Within a dielectric-dependent hybrid + spin-orbit coupling, β-Al0.5Ga1.5O3/β-Al0.75In0.25GaO3, coherently strained to (010)-oriented β-Al0.5Ga1.5O3 is found to have an E_c(β-Al0.75In0.25GaO3) - E_c(β-Al0.5Ga1.5O3) of 0.0240 eV, a computed E_g(β-Al0.5Ga1.5O3) of 5.58 eV and a computed E_g(β-Al0.75In0.25GaO3) of 5.61 eV. the silver manganese fluoride AgMnF4 (space group P2_1/c, #14) was studied in r2SCAN+U (remark: without LO-TO splitting), where its top zone-centre optical mode equals 591 cm⁻¹. An interstitial H atom (H(i)) in Ag2 F2 O6 Se2 Zr1 (space group Cmce, #64) (in equilibrium with the host's decomposition products) was studied in r2SCAN with HSE06 band edges, where its energy of formation for net charge +1 with the electron chemical potential at the VBM equals -0.55 eV and its energy of formation for net charge -1 with the electron chemical potential at the VBM equals 4.90 eV. SrI2-type calcium chloride was studied in DFT (r2SCAN), where its bulk modulus divided by modulus of rigidity equals 2.04, its longitudinal speed of sound equals 4.96 km/s, its shear sound velocity equals 2.70 km/s, its mean sound velocity v_m equals 3.01 km/s, its T_Debye equals 307 K and its glass limit of κ_lat equals 0.67 W/(m·K). the Y-Hf-Cu compound YHfCu10 (space group Pmmm, #47) was studied in DFT (r2SCAN), where its plasma energy equals 5.00 eV, its rms electron group velocity at E_F equals 4.67 ×10⁵ m/s, its bulk resistivity × electron mean free path equals 9.91 ×10⁻¹⁶ Ω m², its ħω_p,min equals 4.23 eV, its largest principal value of ω_p equals 6.24 eV and its figure of merit ρλ along the optimal transport axis equals 6.74 ×10⁻¹⁶ Ω m². Within r2SCAN+U, Co1 O8 Sb1 Sr4 (space group Cmmm, #65) is found to have an electric field gradient V_zz at Co of 10.9 ×10²¹ V/m², a η of the EFG at Co of 0.00, a Co quadrupolar coupling magnitude of 110 MHz, a frequency of the uppermost Co NQR line of 23.6 MHz, an electric field gradient V_zz at Sb of 0.24 ×10²¹ V/m² and a η of the EFG at Sb of 0.83. Within LAK, the Hf-Pd-Al compound HfPd2Al (space group P4/mmm, #123) is found to have a volume of 16.7 Å³/atom. Within DFT (r2SCAN), SrNi2Al3 (space group P6/mmm) is found to have a lowest optical phonon frequency at Γ (imaginary shown as negative) of 101.0 cm⁻¹.